Formula; Space group; Functional; Result
Hf4NiAs; I422; DFT (r2SCAN); "minimum Ni–As interatomic distance 2.67 Å; minimum Hf–Ni interatomic distance 2.76 Å"
Ba5Sr4Ca4; Cm; DFT (r2SCAN); "NN Ca–Ca separation 3.77 Å; minimum Sr–Ca interatomic distance 4.00 Å; minimum Ba–Ca interatomic distance 4.14 Å; NN Ba–Ba separation 4.36 Å"
Ag4Au8Si; Pmm2; DFT (r2SCAN); "minimum Au–Si interatomic distance 2.32 Å; NN Au–Au separation 2.86 Å; minimum Ag–Au interatomic distance 2.88 Å"
SrCa2AuN; P4/mmm; DFT (r2SCAN); "minimum Ca–N interatomic distance 2.39 Å; minimum Sr–N interatomic distance 2.61 Å; minimum Sr–Au interatomic distance 3.39 Å"
Na2Ta2(P2O7)3; P63/m; DFT (r2SCAN); "minimum P–O interatomic distance 1.47 Å; minimum Ta–O interatomic distance 1.96 Å; minimum Na–O interatomic distance 2.34 Å"
Ti8Nb2Rh; C2/m; DFT (r2SCAN); "minimum Ti–Rh interatomic distance 2.56 Å; NN Ti–Ti separation 2.66 Å; minimum Ti–Nb interatomic distance 2.77 Å"
MnGa2PuO8; Cmmm; DFT (r2SCAN); "minimum Mn–O interatomic distance 1.89 Å; minimum Ga–O interatomic distance 1.93 Å; minimum Pu–O interatomic distance 2.04 Å"
K3AgCr2O8; P-3m1; DFT (r2SCAN); "minimum Cr–O interatomic distance 1.62 Å; minimum Ag–O interatomic distance 2.37 Å; minimum K–O interatomic distance 2.59 Å"
CsK2Sn2Cl7; Imm2; r2SCAN+rVV10; "minimum Sn–Cl interatomic distance 2.51 Å; minimum K–Cl interatomic distance 2.91 Å; minimum Cs–Cl interatomic distance 3.70 Å"
Sr3TaP3O; Pnma; r2SCAN+rVV10; "minimum Ta–O interatomic distance 1.88 Å; minimum Ta–P interatomic distance 2.36 Å; minimum Sr–O interatomic distance 2.48 Å"
C18H9Cl3N6O3; P-1; r2SCAN+rVV10; "minimum C–H interatomic distance 1.08 Å; minimum C–N interatomic distance 1.32 Å; minimum C–O interatomic distance 1.35 Å; NN C–C separation 1.38 Å; minimum C–Cl interatomic distance 1.73 Å"
Y2ScIn2; P4/mbm; DFT (r2SCAN); "NN In–In separation 2.88 Å; minimum Sc–In interatomic distance 3.09 Å; minimum Y–In interatomic distance 3.11 Å"